Computed values

crystal  space group  system  theory  calculated gap at face [eV]
(110) SnFeF₆ surface  P-1  F termination above 2 F  r2SCAN+U  1.88
(001) AgLaSrTe₃ surface  Cmcm  a half-occupied layer of SrAgTe termination above Te  r2SCAN+rVV10  1.03